First-principles data

Task: estimate the r2SCAN with HSE06 band edges result for Mg on Sc's site in Sc2Se3 (Fddd) (site 16g at 0.12 0.12 0.38, in the growth that favours it most).
Answer: formation energy with the Fermi level at midgap 0.19 eV

Q: What does r2SCAN with HSE06 band edges give for the point defect Sr$_{i}$ in monoclinic Sr$_{2}$TiO(PO$_{4}$)$_{2}$ (Cc, #9) (in the growth limit that most favours this defect) (remark: further charges may be stable)?
A: The formation energy with the Fermi level at midgap is 2.75 eV.

Task: estimate the r2SCAN+rVV10 with HSE06 band edges result for the point defect Sr$_{Sc}$ in monoclinic Sr$_{3}$ScP$_{3}$ (P2$_{1}$/c, #14) (in the growth limit that most favours this defect) (remark: further charges may be stable).
Answer: formation energy with the Fermi level at midgap 1.71 eV

Task: estimate the r2SCAN+rVV10 with HSE06 band edges result for O vacancy in Tl2TeO3 (P21/c) (site 4e at 0.41 0.7 0.3, in the growth that favours it most) (remark: further charges may be stable).
Answer: formation energy with the Fermi level at midgap 1.00 eV

Q: What does r2SCAN with HSE06 band edges give for the point defect Li$_{Zn}$ in rhombohedral ZnAlAsS (R3m, #160) (in the growth limit that most favours this defect) (remark: further charges may be stable)?
A: The formation energy with the Fermi level at midgap is 0.28 eV.

Q: What does r2SCAN+rVV10 with HSE06 band edges give for the point defect As$_{Se}$ in tetragonal Cu$_{2}$MoSe$_{4}$ (P$\bar{4}$2m, #111) (in the growth limit that most favours this defect)?
A: The formation energy with the Fermi level at midgap is 1.28 eV.

Q: What does r2SCAN with HSE06 band edges give for the point defect F$_{i}$ in tetragonal LiCaTmF$_{6}$ (P4$_{2}$nm, #102) (in the growth limit that most favours this defect)?
A: The formation energy with the Fermi level at midgap is -1.88 eV.

Q: What does r2SCAN+rVV10 with HSE06 band edges give for interstitial Cd in MgCdTe2 (Pmn21) (in the growth that favours it most) (remark: further charges may be stable)?
A: The formation energy with the Fermi level at midgap is 1.51 eV.

Q: What does r2SCAN with HSE06 band edges give for the point defect Sc$_{Mg}$ in rhombohedral magnesium cyanamide (R$\bar{3}$m, #166) (in the growth limit that most favours this defect) (remark: further charges may be stable)?
A: The formation energy with the Fermi level at midgap is 1.52 eV.

Q: What does r2SCAN+rVV10 with HSE06 band edges give for the point defect Bi$_{In}$ in rhombohedral BiInTe$_{2}$ (R3m, #160) (in the growth limit that most favours this defect) (remark: further charges may be stable; The perfect crystal gains by a distortion that a defect or a carrier set off in another calculation, so it is probably unstable at 0 K, and these numbers are for the undistorted form)?
A: The formation energy with the Fermi level at midgap is -0.04 eV.

Task: estimate the r2SCAN with HSE06 band edges result for the point defect H$_{i}$ in monoclinic barium orthotitanate (in the growth limit that most favours this defect).
Answer: formation energy with the Fermi level at midgap 0.70 eV

Q: What does r2SCAN+rVV10 with HSE06 band edges give for the point defect V$_{S}$ in monoclinic boron disulfide (P2$_{1}$/c, #14) (4e (0.39, 0.74, 0.78), under optimal growth conditions for forming this defect)?
A: The formation energy with the Fermi level at midgap is 0.87 eV.

Task: estimate the r2SCAN+rVV10 with HSE06 band edges result for Al on Mg's site in NiAs-type MgTe (P63/mmc) (in the growth that favours it most) (remark: further charges may be stable).
Answer: formation energy with the Fermi level at midgap 0.42 eV

Q: What does r2SCAN with HSE06 band edges give for the point defect Pb$_{i}$ in tetrabasic lead sulfate (Pb$_{5}$O$_{4}$(SO$_{4}$)) (in the growth limit that most favours this defect) (remark: further charges may be stable)?
A: The formation energy with the Fermi level at midgap is 1.72 eV.

Task: estimate the r2SCAN+rVV10 with HSE06 band edges result for the point defect O$_{Te}$ in trigonal BiSiTe$_{3}$ (P$\bar{3}$1m, #162) (in the growth limit that most favours this defect) (remark: further charges may be stable).
Answer: formation energy with the Fermi level at midgap 2.33 eV

Q: What does r2SCAN with HSE06 band edges give for the point defect V$_{S}$ in hexagonal Y$_{3}$CuGeS$_{7}$ (P6$_{3}$, #173) (Wyckoff position 6c at (0.1, 0.58, 0.26), growth conditions giving the defect its lowest formation energy) (remark: further charges may be stable)?
A: The formation energy with the Fermi level at midgap is 1.08 eV.